Simulation summary

Task: estimate the HSE06 result for monoclinic NiAu₃ (space group #12).
Answer: cell volume 127.5 Å³, number of atoms in the cell 8 and volume per atom 15.94 Å³

Task: estimate the r2SCAN result for tetragonal BaAl₂F₈ (space group #139).
Answer: unit cell volume (Z = 2) 319.0 Å³ and volume per atom 14.50 Å³

Q: What does PET-OMat-S (machine-learned potential) give for hexagonal Pd₆AlBBi (space group #174)?
A: The unit cell volume (Z = 1) is 138.2 Å³.

Q: What does r2SCAN+D4 give for PtS (space group P42/m)?
A: The volume of the conventional unit cell (16 atoms) is 273.0 Å³ and the volume per atom is 17.06 Å³.

Task: estimate the PBEsol result for wolframite-type scandium niobate.
Answer: conventional cell volume (Z = 2) 138.1 Å³

Task: estimate the PBEsol result for monoclinic Pd₃RuTe₆ (space group #8).
Answer: unit cell volume 460.8 Å³ and number of formula units Z 2

Task: estimate the PBE result for orthorhombic Y₃NiB₄ (space group #71).
Answer: unit cell volume 248.8 Å³ and number of formula units Z 2

Task: estimate the r2SCAN result for CeNiAlSi3 (space group Cmcm).
Answer: unit cell volume (24 atoms) 394.9 Å³ and volume per atom 16.45 Å³